formula	symmetry	system	theory	result
orthorhombic Pb1 Po1 Sn2 Te2	Pnma, no. 62	-	r2SCAN+rVV10	G-modulus 14 GPa; Young's modulus 35 GPa
monoclinic Pt1 S4 Zr1	P2/m, no. 10	-1% biaxial strain in the (100) plane	MACE-MPA-0+D3(BJ) (machine-learned potential)	strain energy per atom 1.723 meV/atom; mean biaxial stress (tension positive) -1.381 GPa